PbSn₃Se₂S₂ (Cmmm, no. 65) by r2SCAN meta-GGA → unit cell volume 423.7 Å³, number of atoms in the cell 16
Ti₃Ga (Pm-3m, no. 221) by HSE06 hybrid DFT → unit cell volume (Z = 1) 64.47 Å³
Ta₆W₅Ru (Immm, no. 71) by r2SCAN meta-GGA → unit cell volume 399.9 Å³, number of formula units Z 2
TiFe₅Al₂ (P4/mmm, no. 123) by r2SCAN meta-GGA → unit cell volume 100.3 Å³, number of atoms in the cell 8, volume per atom 12.54 Å³
Ta2B (I4/mcm) by DFT (PBEsol) → unit cell volume 160.4 Å³, number of formula units Z 4, volume per atom 13.37 Å³
CsRbMg₂Cl₆ (P-6m2, no. 187) by DFT (PBE) → unit cell volume (10 atoms) 292.5 Å³
Hf₅NiSn₃ (P6₃/mcm, no. 193) by r2SCAN meta-GGA → unit cell volume 365.0 Å³, number of atoms in the cell 18
Ga2AlNP2 (Imm2) by DFT (PBEsol) → unit cell volume 198.9 Å³, number of formula units Z 2
CsInCl3 (I4/m) by B3LYP → unit cell volume (Z = 20) 3610 Å³
FePd15Bi4 (P4/mmm) by r2SCAN meta-GGA → unit cell volume (20 atoms) 333.4 Å³
FeOCl-type titanium nitride bromide by PBE+D3(BJ) → unit cell volume (6 atoms) 108.6 Å³
Mo₂SeS₃ (P-6m2, no. 187) by r2SCAN+rVV10 → unit cell volume 224.2 Å³, number of atoms in the cell 12, volume per atom 18.68 Å³
Ga₄Al₂SbPAs₄ (C2, no. 5) by MACE-MPA-0 (machine-learned potential) → unit cell volume 574.8 Å³, number of formula units Z 2
MoNi (Pmma) by r2SCAN meta-GGA → unit cell volume (Z = 2) 51.46 Å³, volume per atom 12.87 Å³
K2NiF4-type dicalcium silicate by r2SCAN+rVV10 → unit cell volume 146.7 Å³, number of formula units Z 2
Cs₂RbRhO₆ (Fm-3m, no. 225) by r2SCAN meta-GGA → unit cell volume (40 atoms) 766.2 Å³, volume per atom 19.15 Å³